Calculated properties

Mo vacancy in 2H-MoS2 in P63/mmc was studied in r2SCAN+rVV10 with HSE06 band edges, where its unpaired electrons (charge 0) equals 0.00, its unpaired electrons (charge -1) equals 1, its unpaired electrons (charge -2) equals 2 and its unpaired electrons (charge -3) equals 1.